Computed values

AlInPt in Pnma by r2SCAN meta-GGA -> energy above the convex hull 97 meV per atom, cohesive energy 4.60 eV/atom, Fermi-level density of states 0.34 per eV per atom, Sommerfeld parameter γ from the bare DOS at EF 2.43 mJ/(mol K²), crystallographic density Dx 10.53 g cm⁻³, SOC-corrected formation energy -0.694 eV/atom
Ti2PtAu in P4/mmm by r2SCAN meta-GGA -> energy above the convex hull 42 meV per atom, cohesive energy 5.32 eV/atom, Fermi-level density of states 0.72 per eV per atom, Sommerfeld parameter γ from the bare DOS at EF 6.76 mJ/(mol K²), crystallographic density Dx 12.58 g cm⁻³, SOC-corrected formation energy -0.717 eV/atom
Ba2AlTaO6 in Fm-3m by r2SCAN meta-GGA -> vibrational entropy at 50 K 12 J/(mol K), vibrational entropy at 100 K 48 J/(mol K), vibrational entropy at 200 K 130 J/(mol K), vibrational entropy at 298 K 202 J/(mol K), vibrational entropy at 600 K 354 J/(mol K), vibrational entropy at 1000 K 476 J/(mol K)
ScY3S4 in Pm-3m by GGA-PBEsol -> average linear CTE at room temperature 12.09 ×10⁻⁶ K⁻¹, Grüneisen coefficient at a temperature of 300 K 1.942, molar heat capacity at constant pressure and 300 K 188.40 J/(mol K), entropy S at T = 298.15 K 235.92 J/(mol K)
Al2Co2Ti in R3m by PBEsol+DMFT -> Sommerfeld coefficient 24.555 mJ/(mol K²)
K3Nb3O12B2 in P31m by r2SCAN meta-GGA -> heat capacity at 50 K and constant volume 74 J/(mol K), heat capacity at 100 K and constant volume 180 J/(mol K), heat capacity at 200 K and constant volume 300 J/(mol K), heat capacity at 298 K and constant volume 362 J/(mol K), heat capacity at 600 K and constant volume 446 J/(mol K), heat capacity at 1000 K and constant volume 476 J/(mol K)
MnNdSbO in P4/nmm by r2SCAN meta-GGA -> vibrational entropy at 50 K 16.0 J/(mol K), vibrational entropy at 100 K 46.4 J/(mol K), vibrational entropy at 200 K 96.0 J/(mol K), vibrational entropy at 298 K 130.4 J/(mol K), vibrational entropy at 600 K 196.8 J/(mol K), vibrational entropy at 1000 K 246.8 J/(mol K)
Ba3SbBO3 in P63/mmc by r²SCAN+rVV10 -> vibrational entropy at 50 K 36.8 J/(mol K), vibrational entropy at 100 K 99.2 J/(mol K), vibrational entropy at 200 K 188.8 J/(mol K), vibrational entropy at 298 K 249.6 J/(mol K), vibrational entropy at 600 K 370.4 J/(mol K), vibrational entropy at 1000 K 466.4 J/(mol K)
AgRuY2 in P4/mmm by r2SCAN meta-GGA -> energy above the convex hull 0.0 meV per atom, cohesive energy 4.75 eV/atom, Fermi-level density of states 0.53 per eV per atom, Sommerfeld parameter γ from the bare DOS at EF 4.96 mJ/(mol K²), crystallographic density Dx 7.38 g cm⁻³
Co7Ge in Fm-3m by PBEsol+DMFT -> Sommerfeld coefficient 96.08 mJ/(mol K²)
SnCoLaN in P4/nmm by PBEsol+DMFT -> Sommerfeld coefficient 12.004 mJ/(mol K²)
Ga4Ir3RuLa2 in P-4m2 by r2SCAN meta-GGA -> energy above the convex hull 8 meV per atom, cohesive energy 5.43 eV/atom, Fermi-level density of states 0.53 per eV per atom, Sommerfeld parameter γ from the bare DOS at EF 12.5 mJ/(mol K²), crystallographic density Dx 10.8 g cm⁻³, SOC-corrected formation energy -0.731 eV/atom
TiW in P21/m by r2SCAN meta-GGA -> heat capacity at 50 K and constant volume 12.0 J/(mol K), heat capacity at 100 K and constant volume 30.6 J/(mol K), heat capacity at 200 K and constant volume 43.6 J/(mol K), heat capacity at 298 K and constant volume 46.8 J/(mol K), heat capacity at 600 K and constant volume 49.2 J/(mol K), heat capacity at 1000 K and constant volume 49.6 J/(mol K)
Sr2PdGe in Amm2 by r2SCAN meta-GGA -> energy above the convex hull 50 meV per atom, cohesive energy 3.56 eV/atom, Fermi-level density of states 0.51 per eV per atom, Sommerfeld parameter γ from the bare DOS at EF 4.80 mJ/(mol K²), crystallographic density Dx 5.07 g cm⁻³
Al2GaRhSc3Ge2 in Amm2 by PBEsol+DMFT -> Sommerfeld coefficient 7.173 mJ/(mol K²)
Ni2PdFeB2 in Fmm2 by PBEsol+DMFT -> Sommerfeld coefficient 22.368 mJ/(mol K²)
TiHfAs in I4/mmm by r2SCAN meta-GGA -> energy above the convex hull 6 meV per atom, cohesive energy 5.63 eV/atom, Fermi-level density of states 0.44 per eV per atom, Sommerfeld parameter γ from the bare DOS at EF 3.09 mJ/(mol K²), crystallographic density Dx 9.67 g cm⁻³, SOC-corrected formation energy -0.989 eV/atom
ZrNi4Cd in F-43m by r2SCAN meta-GGA -> energy above the convex hull 0.0 meV per atom, cohesive energy 4.57 eV/atom, Fermi-level density of states 0.59 per eV per atom, Sommerfeld parameter γ from the bare DOS at EF 8.28 mJ/(mol K²), crystallographic density Dx 9.13 g cm⁻³
Ga6YCa in Pmm2 by r2SCAN meta-GGA -> energy above the convex hull 114 meV per atom, cohesive energy 3.34 eV/atom, Fermi-level density of states 0.34 per eV per atom, Sommerfeld parameter γ from the bare DOS at EF 6.40 mJ/(mol K²), crystallographic density Dx 5.75 g cm⁻³
AlLiHO in Cm by PET-MAD, harmonic, on a structure that the potential relaxed and DFT didn't -> MLIP ratio of the top to the bottom of the first phonon gap (1 if gapless) 1.03, zero-point vibrational energy (ZPVE) from a machine-learning interatomic potential 103.3 meV per atom, vibrational entropy at 298 K from a machine-learning potential 47.6 J/(mol K)
Pd6CrMg in P4/mmm by r2SCAN meta-GGA -> energy above the convex hull 0.0 meV per atom, cohesive energy 4.04 eV/atom, Fermi-level density of states 0.98 per eV per atom, Sommerfeld parameter γ from the bare DOS at EF 18.48 mJ/(mol K²), crystallographic density Dx 9.92 g cm⁻³
Al4CoBa in Pmma by r2SCAN meta-GGA -> energy above the convex hull 60 meV per atom, cohesive energy 3.86 eV/atom, Fermi-level density of states 0.44 per eV per atom, Sommerfeld parameter γ from the bare DOS at EF 6.18 mJ/(mol K²), crystallographic density Dx 4.10 g cm⁻³
AgSe4 in P21/c by r²SCAN+rVV10 -> energy above the convex hull 93 meV per atom, cohesive energy 2.76 eV/atom, Fermi-level density of states 0.23 per eV per atom, Sommerfeld parameter γ from the bare DOS at EF 2.65 mJ/(mol K²), crystallographic density Dx 5.69 g cm⁻³
InZn3Au4 in Pmma by r2SCAN meta-GGA -> energy above the convex hull 67 meV per atom, cohesive energy 2.74 eV/atom, Fermi-level density of states 0.22 per eV per atom, Sommerfeld parameter γ from the bare DOS at EF 4.16 mJ/(mol K²), crystallographic density Dx 13.63 g cm⁻³, SOC-corrected formation energy -0.182 eV/atom
NiSi2P3 in Imm2, +3% strain along [001], no Poisson relaxation by PBEsol+DMFT -> Sommerfeld coefficient 3.882 mJ/(mol K²)
NiPtTe4 in P2/m by r²SCAN+rVV10 -> energy above the convex hull 10 meV per atom, cohesive energy 3.83 eV/atom, Fermi-level density of states 0.48 per eV per atom, Sommerfeld parameter γ from the bare DOS at EF 6.78 mJ/(mol K²), crystallographic density Dx 8.88 g cm⁻³, SOC-corrected formation energy -0.313 eV/atom
PdGa phase by r2SCAN meta-GGA -> volume change on formation from the elements -13.55 %, enthalpy of formation from the elements -128.06 kJ/mol, decomposition energy (compound minus competing phases) -20.38 kJ/mol, modulus of elasticity in tension 151.700 GPa, incompressibility 147.8 GPa, shear modulus of elasticity 57.1 GPa
MoVEu2O6 in P-1 by r²SCAN+U -> Fermi-level density of states 0.94 per eV per atom, Sommerfeld parameter γ from the bare DOS at EF 22.2 mJ/(mol K²), crystallographic density Dx 7.47 g cm⁻³
La2GaSn2 in C2/m by r2SCAN meta-GGA -> energy above the convex hull 28 meV per atom, cohesive energy 4.27 eV/atom, Fermi-level density of states 0.17 per eV per atom, Sommerfeld parameter γ from the bare DOS at EF 2.00 mJ/(mol K²), crystallographic density Dx 6.61 g cm⁻³, SOC-corrected formation energy -0.829 eV/atom
ordered Mg0.75Hg0.25Te in P-43m by r²SCAN+rVV10 -> modulus of hydrostatic compression at a temperature of 300 K 39 GPa, heat capacity at constant pressure (T = 300 K) 47.4 J/(mol K), gravimetric heat capacity (T = 300 K) 0.242 J/g·K
amorphous SiLaAlON (23.6 at.% Si, 10.2 at.% La, 6.9 at.% Al, 32.7 at.% O and 26.7 at.% N) by r²SCAN+rVV10 (remark: a learned potential made the glass) -> lattice vibrational entropy at room temperature 1.85 k_B per atom, ZPVE 92.3 meV per atom
CaIrInSn in Cmc21 by r2SCAN meta-GGA -> energy above the convex hull 0.0 meV per atom, cohesive energy 4.33 eV/atom, Fermi-level density of states 0.41 per eV per atom, Sommerfeld parameter γ from the bare DOS at EF 3.84 mJ/(mol K²), crystallographic density Dx 8.67 g cm⁻³, SOC-corrected formation energy -0.600 eV/atom